First-principles data

* ordered Hf0.75Zr1.25S (Cm): r2SCAN conventional cell volume (24 atoms) 478.3 Å³, volume per atom 19.93 Å³
* C12H22BN (P2_1): r²SCAN+rVV10 conventional cell volume (Z = 2) 524.2 Å³
* HfPd3 (Pm-3m): TM conventional cell volume 62.20 Å³, number of formula units Z 1
* ordered Cd0.5Hg0.5Se (P-4m2): LDA conventional cell volume (4 atoms) 113.2 Å³